Calculated properties

We ran SevenNet-0 (machine-learned potential) on Bi1 Pd6 Ta1 in P4/mmm, #123 and found that its compression modulus is 133 GPa.
We ran r²SCAN on B2 Eu1 S4 in P2_1/c, #14 and found that its compression modulus is 52 GPa.
When Sb3 Te1 in R-3m, #166 is calculated with r²SCAN+rVV10, the compression modulus is 60 GPa.
When Ga2 O1 Sc2 Y2 in I4/mmm, #139 is calculated with r²SCAN, the compression modulus is 87 GPa.
When Ti2CrCoIr2Ga2 in P-4m2 is calculated with r²SCAN, the compression modulus is 193 GPa.
When Ir1 Ni9 Pt2 in P4/mmm, #123 is calculated with r²SCAN, the compression modulus is 228 GPa.
When K1 La1 Se1 Te1 in R3m, #160 is calculated with PET-OMat-S (machine-learned potential), the compression modulus is 28 GPa.
We ran r²SCAN on Ba1 K2 O7 Ta2 in I4/mmm, #139 and found that its compression modulus is 110 GPa.